Computed values

r²SCAN+U predicts that Tb₂NiMnO₆ [P2₁/c] (remark: 4f levels left out) has an energy above hull of 0.0 meV/atom, a density of 8.03 g/cm³ and a net moment without 4f moments of 5 μB per formula unit. r²SCAN predicts that Ge(TeO₃)₂ [P2₁/c] has an energy above hull of 0.0 meV/atom, a cohesive energy of 4.15 eV/atom, a density of 5.10 g/cm³ and a formation energy with spin-orbit coupling of -1.312 eV/atom. r²SCAN gives Cu₂SiS₃ [Fdd2] an energy above hull of 10 meV/atom, a cohesive energy of 4.10 eV/atom and a density of 3.99 g/cm³. As measured, Cu2SiS3 (wurtzite, P63mc) has a density of 3.81 g/cm³ (300 K, high-temperature allotrope). r²SCAN+rVV10 gives tetragonal Ag₂CdI₄ [I4̄2m] an energy above hull of 21 meV/atom, a cohesive energy of 2.36 eV/atom, a density of 5.41 g/cm³ and a formation energy with spin-orbit coupling of -0.423 eV/atom. r²SCAN+rVV10 predicts that InPuCl₄ [C2/c] has an energy above hull of 61 meV/atom, a cohesive energy of 3.89 eV/atom, a density of 4.56 g/cm³ and a formation energy with spin-orbit coupling of -1.935 eV/atom. r²SCAN gives K2CaCeO4 [P2/m] an energy above hull of 2 meV/atom, a cohesive energy of 5.17 eV/atom and a density of 4.04 g/cm³. r²SCAN gives SrCa8Ag2 [C2/m] an energy above hull of 89 meV/atom, a cohesive energy of 2.24 eV/atom and a density of 2.44 g/cm³. r²SCAN predicts that Cs₂NaIrF₆ [Fm3̄m] has an energy above hull of 0.0 meV/atom, a cohesive energy of 4.03 eV/atom, a density of 5.90 g/cm³ and a formation energy with spin-orbit coupling of -2.555 eV/atom. r²SCAN+rVV10 predicts that LiAuI₃ [P1̄] has an energy above hull of 63 meV/atom, a cohesive energy of 2.48 eV/atom, a density of 5.81 g/cm³ and a formation energy with spin-orbit coupling of -0.502 eV/atom. r²SCAN+rVV10 gives CuHgMnSnSe₄ [I4̄] an energy above hull of 90 meV/atom, a cohesive energy of 3.22 eV/atom, a density of 5.99 g/cm³ and a formation energy with spin-orbit coupling of -0.397 eV/atom. r²SCAN gives Ac₃O₄I [P4/mmm] an energy above hull of 0.0 meV/atom, a cohesive energy of 6.31 eV/atom, a density of 7.79 g/cm³ and a formation energy with spin-orbit coupling of -3.404 eV/atom. r²SCAN predicts that CeCuMgS₃ [P2₁/m] has an energy above hull of 37 meV/atom, a cohesive energy of 4.69 eV/atom and a density of 4.50 g/cm³.